PrLuSe$_{3}$ (space group No. 63)
functional: r2SCAN+rVV10
m$_{e}$*: 0.54 m_e

PbZn$_{2}$SeTe$_{2}$ (space group No. 8)
functional: MS2
m$_{e}$*: 0.52 m_e

BaRhO$_{6}$I (space group No. 149), at 15 GPa
functional: GGA-PBEsol
remark: doubtful: two programs disagree under PBEsol
m$_{e}$*: 1.43 m_e

In$_{2}$ZrSe$_{3}$ (space group No. 11)
functional: r2SCAN+rVV10
m$_{e}$*: 0.79 m_e

zircon-type scandium(III) phosphate, +1.6% uniaxial strain along [100]
functional: mBJ
m$_{e}$*: 7.00 m_e

ruthenium tribromide (space group No. 59)
functional: r2SCAN+rVV10
m$_{e}$*: 1.60 m_e

barium fluorogermanate (space group No. 166)
functional: r²SCAN
m$_{e}$*: 0.60 m_e

ordered ZnS$_{0.25}$Se$_{0.25}$Te$_{0.5}$ (space group R3m)
functional: DFT-LDA
remark: doubtful: the gap is so narrow that the bands may be inverted
m$_{e}$*: 0.08 m_e

BaCu$_{2}$F$_{8}$ (space group No. 5)
functional: r²SCAN
m$_{e}$*: 8.80 m_e

wurtz-stannite Ag$_{2}$CdSiS$_{4}$
functional: DFT-LDA
m$_{e}$*: 0.17 m_e

SrHOF (space group P63mc)
functional: GGA-PBEsol
m$_{e}$*: 0.48 m_e

CsPuWO6 (space group Imma)
functional: r²SCAN
m$_{e}$*: 21.00 m_e

(NH4)2SO4 (space group Pna21)
functional: r2SCAN+rVV10
m$_{e}$*: 0.52 m_e

KAgSrCl$_{4}$ (space group No. 11)
functional: r2SCAN+rVV10
m$_{e}$*: 0.49 m_e

V4O3F9 (space group P1)
functional: r2SCAN+U
m$_{e}$*: 5.20 m_e

Li$_{2}$RaSiS$_{4}$ (space group No. 121)
functional: r²SCAN
m$_{e}$*: 0.46 m_e

LaBiH$_{2}$I$_{4}$ (space group No. 12)
functional: r2SCAN+D3(BJ)
m$_{e}$*: 0.58 m_e

ordered Mg$_{0.25}$Zn$_{0.75}$Se (space group No. 156)
functional: MS1
m$_{e}$*: 0.14 m_e

NaCd2InS4 (space group I-42m)
functional: r2SCAN+D4
m$_{e}$*: 0.21 m_e

Li$_{3}$DyY$_{2}$S$_{6}$ (space group No. 12)
functional: r²SCAN
m$_{e}$*: 0.49 m_e

Rb3SmDy2S6 (space group C2/m)
functional: r2SCAN+rVV10
m$_{e}$*: 0.54 m_e

C$_{6}$H$_{6}$ClN$_{5}$ (space group No. 4)
functional: r2SCAN+rVV10
m$_{e}$*: 6.40 m_e

Ag$_{2}$CuMnO$_{4}$ (space group No. 10)
functional: r2SCAN+U
m$_{e}$*: 0.59 m_e

BaPd(NO2)4·H2O (space group P21/c)
functional: r²SCAN
m$_{e}$*: 9.20 m_e

CaB$_{2}$ZrS$_{3}$O$_{3}$ (space group No. 1)
functional: WC
m$_{e}$*: 1.50 m_e

Rb3UO4 (space group Cmmm)
functional: r2SCAN+U
m$_{e}$*: 0.85 m_e

C10H4N2S2 (space group P-1), -0.5% biaxial strain in the (010) plane
functional: r2SCAN+D3(BJ)
remark: doubtful
m$_{e}$*: 2.03 m_e

SnPtS4 (space group P2/m)
functional: r2SCAN+rVV10
m$_{e}$*: 0.51 m_e

Rb$_{4}$AtBr$_{3}$ (space group No. 65)
functional: r2SCAN+rVV10
m$_{e}$*: 0.36 m_e

Ac$_{2}$AlRhO$_{6}$ (space group No. 225)
functional: r²SCAN
m$_{e}$*: 0.77 m_e

Ca$_{6}$ZrO$_{8}$ (space group No. 225)
functional: r²SCAN
m$_{e}$*: 0.80 m_e

CaHfWO6 (space group P-31c)
functional: r²SCAN
m$_{e}$*: 2.80 m_e